Calculated properties

Crystal, Symmetry, Theory, Computed difference between the direct and fundamental G0W0 band gaps without excitonic effects [eV]
tetragonal NaBa2AgO4, #139, G0W0@r2SCAN, 0.13
cubic NaBaAlH6, #216, G0W0@r2SCAN, 0.51
fluorite-type BaBr2, #225, G0W0@r2SCAN, 0.25
rhombohedral AcAlF6, #148, G0W0@r2SCAN, 0.00
tetragonal BeSO4, #82, G0W0@r2SCAN, 0.22
cubic K3TaS4, #217, G0W0@r2SCAN, 0.00
BaPb2Cl6, P3, G0W0@r2SCAN, 0.00
orthorhombic BaSi2O5, #31, G0W0@r2SCAN, 0.17
orthorhombic SrCaTiO4, #40, G0W0@r2SCAN, 0.10
orthorhombic Na2(NO3)Cl, #62, G0W0@r2SCAN, 0.00
cubic NaBa2TcH6, #225, G0W0@r2SCAN, 0.27
trigonal CdSb2O6, #162, G0W0@r2SCAN, 0.30
monoclinic ZnBe(SeCN)4, #4, G0W0@r2SCAN, 0.07